Calculated properties

Crystal & Space group & Functional & Result \\
\hline
AuSr$_5$As$_2$O & #36 & r²SCAN+rVV10 & magnetisation 0.019 T; spin polarisation at Fermi level 23 % \\
Sc$_3$CeS$_6$ & #11 & DFT (r2SCAN) & magnetisation 0.056 T \\
Sc3NiN & Cmcm & DFT (r2SCAN) & magnetisation 0.075 T; spin polarisation at Fermi level 31 % \\
Na2Pt3O8 & C2/m & DFT (r2SCAN) & magnetisation 0.14 T \\
GdNa$_3$Cl$_6$ & #146 & r²SCAN+rVV10 & magnetisation 0.32 T \\
Zr3Ag2Zn & P4/mmm & DFT (r2SCAN) & magnetisation 0.11 T; spin polarisation at Fermi level 0.0 % \\
La5ZnIn4 & P4/mmm & DFT (r2SCAN) & magnetisation 0.00 T; spin polarisation at Fermi level -3 % \\
Pu$_4$NaBr$_{10}$ & #87 & r²SCAN+U & magnetisation 0.56 T; spin polarisation at Fermi level 100 % \\
YbCsGeS$_3$ & #63 & r²SCAN+rVV10 & magnetisation 0.011 T; spin polarisation at Fermi level -89 % \\
Al$_3$CoHf$_3$Si$_2$ & #189 & DFT (r2SCAN) & magnetisation 0.11 T; spin polarisation at Fermi level 1 % \\
Nb3Fe8Ga & P3m1 & DFT (r2SCAN) & magnetisation 1.18 T; spin polarisation at Fermi level 23 % \\
GaCoHf$_4$ & #97 & DFT (r2SCAN) & magnetisation 0.054 T; spin polarisation at Fermi level -10 % \\
C$_2$H$_5$ClCuO$_4$ & #14 & r²SCAN+rVV10 & magnetisation 0.090 T \\
Na$_2$BrF$_8$ & #12 & DFT (r2SCAN) & magnetisation 0.076 T \\
Np$_3$YNa$_4$Se$_8$ & #166 & r²SCAN+rVV10 & magnetisation 0.33 T \\
EuHf(PO4)2 & C2/m & DFT (r2SCAN) & magnetisation 0.49 T \\
AlZnGd & #194 & DFT (r2SCAN) & magnetisation 1.41 T; spin polarisation at Fermi level -2 % \\
Ce$_2$CsS$_6$ & #71 & r²SCAN+rVV10 & magnetisation 0.045 T; spin polarisation at Fermi level 100 % \\
PdPt4Au & P4/mmm & DFT (r2SCAN) & magnetisation 0.14 T; spin polarisation at Fermi level -13 % \\
Cu$_3$Ba$_2$O$_4$Br$_2$ & #139 & DFT (r2SCAN) & magnetisation 0.049 T; spin polarisation at Fermi level 50 % \\
PtPd$_3$Fe$_4$ & #51 & DFT (r2SCAN) & magnetisation 1.48 T; spin polarisation at Fermi level -61 % \\
In$_2$TiZr & #123 & DFT (r2SCAN) & magnetisation 0.14 T; spin polarisation at Fermi level 16 % \\
NpIn$_3$Br$_7$ & #8 & r²SCAN+rVV10 & magnetisation 0.094 T \\
GaCo$_4$Y$_4$ & #12 & DFT (r2SCAN) & magnetisation 0.22 T; spin polarisation at Fermi level 3 % \\
SrNpTiO₆ (strontium neptunium titanium oxide) & P-31c & DFT (r2SCAN) & magnetisation 0.088 T \\
Nb2VMn5B2 & P4/mbm & DFT (r2SCAN) & magnetisation 0.59 T; spin polarisation at Fermi level -9 % \\
Pu$_2$MnKSe$_4$ & #63 & r²SCAN+rVV10 & magnetisation 0.32 T; spin polarisation at Fermi level 100 % \\
Ga$_2$Sr$_8$Ge & #12 & DFT (r2SCAN) & magnetisation 0.055 T; spin polarisation at Fermi level 92 % \\
NiFe$_3$ & #139 & DFT (r2SCAN) & magnetisation 2.30 T; spin polarisation at Fermi level -49 % \\
SnMn$_3$ & #59 & DFT (r2SCAN) & magnetisation 0.56 T; spin polarisation at Fermi level -62 % \\
Al$_5$Fe$_2$Zr$_4$ & #10 & DFT (r2SCAN) & magnetisation 0.17 T; spin polarisation at Fermi level 13 % \\
NiIBr4 & C2/c & r²SCAN+U+rVV10 & magnetisation 0.063 T; spin polarisation at Fermi level 91 % \\